First-principles data

According to r2SCAN, monoclinic MgO₄W (remark: without LO-TO splitting) has an ω_max(Γ) of 921 cm^-1. Experiment gives it a highest zone-centre phonon of 916.8 cm⁻¹ (wolframite, highest Raman-active mode (Ag); infrared modes not listed, Raman spectroscopy).
At the r2SCAN level, C49 Si₂Zr (-3% uniaxial deformation along [100]) (remark: without LO-TO splitting) shows an ω_max(Γ) of 466 cm^-1.
According to HSE06, O₆PbSSr in P312, No. 149 (lattice parameters set to CaPbSO₆ values) (remark: without LO-TO splitting) has an ω_max(Γ) of 793 cm^-1.
According to r2SCAN, CSi₇ in P-43m, No. 215 (remark: without LO-TO splitting) has an ω_max(Γ) of 591 cm^-1.
According to PBEsol, O₄SiTi in Cmmm, No. 65 (remark: without LO-TO splitting) has an ω_max(Γ) of 849 cm^-1.
At the PET-OMAD-S (machine-learned potential) level, HgSc₈ZnZr₂ in I4/mmm, No. 139 (under uniaxial strain of +2% in the [110] direction, other dimensions fixed) (remark: without LO-TO splitting) shows an ω_max(Γ) of 205 cm^-1.
According to PBEsol+D3(BJ), Br₂CdCl₂Li₂ in Cmmm, No. 65 (remark: without LO-TO splitting) has an ω_max(Γ) of 334 cm^-1.
At the r2SCAN level, HgMg₂Se₄Sn in Pmm2, No. 25 (remark: without LO-TO splitting) shows an ω_max(Γ) of 220 cm^-1.
At the PET-OMat-S (machine-learned potential) level, Ge₅Se₆Sn in P2/m, No. 10 (remark: without LO-TO splitting) shows an ω_max(Γ) of 175 cm^-1.
According to SevenNet-l3i5 (machine-learned potential), AlP₃Ta₈ in P422, No. 89 (remark: without LO-TO splitting) has an ω_max(Γ) of 392 cm^-1.
According to HISS+SOC, B₂HfRu₂ in I4/mmm, No. 139 (remark: doubtful: this method may have relaxed the cell to another structure than the given one; without LO-TO splitting) has an ω_max(Γ) of 582 cm^-1.
According to MACE-MPA-0 (machine-learned potential), AlCoPt in C2/m, No. 12 (remark: without LO-TO splitting) has an ω_max(Γ) of 284 cm^-1.
At the r2SCAN+rVV10 level, AsBi₃Se₃ in P2₁/m, No. 11 (remark: without LO-TO splitting) shows an ω_max(Γ) of 180 cm^-1.
At the r2SCAN level, orthorhombic Cu₂GeSe₃ in Imm2, No. 44 (remark: without LO-TO splitting) shows an ω_max(Γ) of 270 cm^-1.
At the PET-OMat-S (machine-learned potential) level, Cu₃Mg₃Sb₄ in P-43m, No. 215 (remark: without LO-TO splitting) shows an ω_max(Γ) of 229 cm^-1.
At the r2SCAN level, Ba₂CaO₃ in P-3m1, No. 164 (remark: without LO-TO splitting) shows an ω_max(Γ) of 445 cm^-1.